Calculated properties

As2 In1 La1 O8 (I-4) was studied in DFT-r2SCAN, where its B/G equals 3.67, its longitudinal sound velocity equals 5.70 km/s, its shear wave velocity equals 2.55 km/s, its Debye velocity equals 2.88 km/s, its ΘD equals 373 K and its amorphous limit of the lattice thermal conductivity equals 1.1 W/mK.
P on Si's site next to Ti on Si's site in beta-Si3N4 (P63/m) was studied in DFT-HSE06, where its complex binding energy (EF at the VBM, energy released on pairing) equals 0.18 eV, its complex binding energy (EF at midgap, energy released on pairing) equals 0.22 eV and its complex binding energy (neutral pair from neutral constituents, energy released on pairing) equals 2.07 eV.
Within DFT-r2SCAN, TiZr2Ru (I4/mmm) is found to have a density of states within about 0.2 eV of the Fermi energy of 0.963 states/eV per atom.
FeB-type HfSi (Pnma) was studied in DFT-r2SCAN, where its minimum Si–Si interatomic distance equals 2.45 angstrom and its minimum Hf–Si interatomic distance equals 2.70 angstrom.
Nb1 Ta2 Te8 W1 (Pmm2) was studied in PET-OMat-S (machine-learned potential) (remark: doubtful: it includes the strain energy of another functional's geometry), where its formation enthalpy equals -0.3 eV atom⁻¹.
In1 O1 Sc1 Y2 (P4/mmm) was studied in DFT-PBEsol, where its min. optical phonon freq. at Γ (imag. as negative) equals 111.0 1/cm, its basal-plane ρe-ph at room temperature equals 37.40 μΩ cm, its 300 K lattice-scattering resistivity along c equals 37.98 μΩ cm, its λ equals 0.512 and its electron mean free path λ (300 K) equals 4.475 nm.
Within DFT-r2SCAN, Li1 S2 V1 (R3m) is found to have a K0 of 63 GPa.
AuGaTe2 (Ibam) was studied in r2SCAN+rVV10, where its elastic constant C11 equals 78.9 GPa, its elastic constant C12 equals 22.3 GPa, its elastic constant C13 equals 18.5 GPa, its elastic constant C22 equals 26.1 GPa, its elastic constant C23 equals 10.8 GPa and its elastic constant C33 equals 55.5 GPa.